Computed values

monoclinic lutetium thorium sulfide (Lu2ThS4) (space group P2/m) by PBEsol, quasi-harmonic to first order, at constant pressure => isobaric heat capacity Cp at room temperature (PBEsol) 163.8 J/(mol K)
rhombohedral europium niobium nitride (EuNbN2) (space group R-3m) by PBEsol, quasi-harmonic to first order, at constant pressure => isobaric heat capacity Cp at room temperature (PBEsol) 84.4 J/(mol K)
tetragonal intermetallic Pt3Ag3In8Al4 (space group P4/mmm) by PBEsol, quasi-harmonic to first order, at constant pressure, with the electrons' part, if any => isobaric heat capacity Cp at room temperature (PBEsol) 446 J/(mol K)
hexagonal zirconium molybdenum aluminum boride (Zr3Mo2Al3B) (space group P6_3/mcm) by PBEsol, quasi-harmonic to first order, at constant pressure, with the electrons' part, if any => isobaric heat capacity Cp at room temperature (PBEsol) 201.6 J/(mol K)
rhombohedral intermetallic Li2RhCdIn (space group R-3m) by PBEsol, quasi-harmonic to first order, at constant pressure => isobaric heat capacity Cp at room temperature (PBEsol) 118.5 J/(mol K)
rhombohedral ytterbium titanium nitride (YbTiN2) (space group R-3m) by PBEsol, quasi-harmonic to first order, at constant pressure => isobaric heat capacity Cp at room temperature (PBEsol) 81.6 J/(mol K)
rhombohedral Li4B3N3Se2 (space group R32) by PBEsol, quasi-harmonic to first order, at constant pressure => isobaric heat capacity Cp at room temperature (PBEsol) 198 J/(mol K)
LiSc2CoSi2 (space group P-62m) by PBEsol, quasi-harmonic to first order, at constant pressure => isobaric heat capacity Cp at room temperature (PBEsol) 133.8 J/(mol K)
PaAs (space group Fm-3m) by PBEsol, quasi-harmonic to first order, at constant pressure, with the electrons' part, if any => isobaric heat capacity Cp at room temperature (PBEsol) 50.0 J/(mol K)
hexagonal intermetallic SmCd2 (space group P6/mmm) by PBEsol, quasi-harmonic to first order, at constant pressure, with the electrons' part, if any => isobaric heat capacity Cp at room temperature (PBEsol) 77.4 J/(mol K)
tetragonal strontium osmium silicide (SrOsSi3) (space group I4mm) by PBEsol, quasi-harmonic to first order, at constant pressure, with the electrons' part, if any => isobaric heat capacity Cp at room temperature (PBEsol) 116.5 J/(mol K)
tetragonal magnesium rhodium zinc boride (Mg2Rh5ZnB2) (space group P4/mbm) by PBEsol, quasi-harmonic to first order, at constant pressure, with the electrons' part, if any => isobaric heat capacity Cp at room temperature (PBEsol) 222 J/(mol K)
ZrBeSi (space group P63/mmc) by PBEsol, quasi-harmonic to first order, at constant pressure => isobaric heat capacity Cp at room temperature (PBEsol) 59.1 J/(mol K)
cubic sodium palladium hydride (NaPd3H) (space group Pm-3m) by PBEsol, quasi-harmonic to first order, at constant pressure, with the electrons' part, if any => isobaric heat capacity Cp at room temperature (PBEsol) 121.5 J/(mol K)
orthorhombic lutetium magnesium cobalt boride (LuMgCo2B8) (space group Amm2) by PBEsol, quasi-harmonic to first order, at constant pressure, with the electrons' part, if any => isobaric heat capacity Cp at room temperature (PBEsol) 199 J/(mol K)
orthorhombic sodium barium osmium phosphide (NaBaOs4P4) (space group Cmmm) by PBEsol, quasi-harmonic to first order, at constant pressure => isobaric heat capacity Cp at room temperature (PBEsol) 230 J/(mol K)
MgTl (space group R-3m) by PBEsol, quasi-harmonic to first order, at constant pressure => isobaric heat capacity Cp at room temperature (PBEsol) 51.6 J/(mol K)
orthorhombic intermetallic Th3NbInSn4 (space group Cmcm) by PBEsol, quasi-harmonic to first order, at constant pressure => isobaric heat capacity Cp at room temperature (PBEsol) 225.0 J/(mol K)
LaYAu (space group Pnma) by PBEsol, quasi-harmonic to first order, at constant pressure, with the electrons' part, if any => isobaric heat capacity Cp at room temperature (PBEsol) 77.1 J/(mol K)
L10 TaIr by PBEsol, quasi-harmonic to first order, at constant pressure => isobaric heat capacity Cp at room temperature (PBEsol) 50.0 J/(mol K)
tetragonal LaB2C2 (space group P4/mbm) by PBEsol, quasi-harmonic to first order, at constant pressure, with the electrons' part, if any => isobaric heat capacity Cp at room temperature (PBEsol) 73.5 J/(mol K)
rhombohedral BaSn(PO4)2 (space group R-3) by PBEsol, quasi-harmonic to first order, at constant pressure, with the electrons' part, if any => isobaric heat capacity Cp at room temperature (PBEsol) 208 J/(mol K)
rock-salt LaSb by PBEsol, quasi-harmonic to first order, at constant pressure, with the electrons' part, if any => isobaric heat capacity Cp at room temperature (PBEsol) 49.6 J/(mol K)
tetragonal barium tantalum niobium oxide (Ba2TaNb4O9) (space group P4/mmm) by PBEsol, quasi-harmonic to first order, at constant pressure, with the electrons' part, if any => isobaric heat capacity Cp at room temperature (PBEsol) 325 J/(mol K)
hexagonal thorium platinum germanide (ThPtGe) (space group P6_3mc) by PBEsol, quasi-harmonic to first order, at constant pressure, with the electrons' part, if any => isobaric heat capacity Cp at room temperature (PBEsol) 74.1 J/(mol K)
alpha-Ta2C (space group P-3m1) by PBEsol, quasi-harmonic to first order, at constant pressure => isobaric heat capacity Cp at room temperature (PBEsol) 60.0 J/(mol K); vs experiment: heat capacity = 14.6 cal/(mol K)
CaIrIn4 (space group Pmma) by PBEsol, quasi-harmonic to first order, at constant pressure, with the electrons' part, if any => isobaric heat capacity Cp at room temperature (PBEsol) 149.4 J/(mol K)
cubic intermetallic YbAg5 (space group F-43m) by PBEsol, quasi-harmonic to first order, at constant pressure, with the electrons' part, if any => isobaric heat capacity Cp at room temperature (PBEsol) 155.4 J/(mol K)
tetragonal SiO2 (space group I-42d) by PBEsol, quasi-harmonic to first order, at constant pressure => isobaric heat capacity Cp at room temperature (PBEsol) 45.6 J/(mol K); vs experiment: SiO2 (cristobalite): heat capacity = 10.56 cal/(mol K) (300 K)
rhombohedral sodium lutetium oxide (NaLuO2) (space group R-3m) by PBEsol, quasi-harmonic to first order, at constant pressure, with the electrons' part, if any => isobaric heat capacity Cp at room temperature (PBEsol) 86.4 J/(mol K)
cubic intermetallic Li2LaIn (space group Fm-3m) by PBEsol, quasi-harmonic to first order, at constant pressure, with the electrons' part, if any => isobaric heat capacity Cp at room temperature (PBEsol) 94.4 J/(mol K)
orthorhombic barium palladium phosphide (BaPd5P3) (space group Cmcm) by PBEsol, quasi-harmonic to first order, at constant pressure, with the electrons' part, if any => isobaric heat capacity Cp at room temperature (PBEsol) 217.8 J/(mol K)